Calculated properties

Within DFT (r2SCAN), Ti$_2$GaSb$_3$ (space group P$\bar{4}$m2, No. 115) is found to have an interband ε2 (0.5 eV) of 30, an interband ε2 (0.75 eV) of 28, an interband ε2 (1 eV) of 18, an interband ε2 (1.25 eV) of 15, an interband ε2 (1.5 eV) of 14 and an interband ε2 (2 eV) of 24. Within r2SCAN+rVV10 with HSE06 band edges, the Rh(001)/AlF$_3$(01$\bar{1}$2) interface is found to have an electron barrier of 2.45 eV.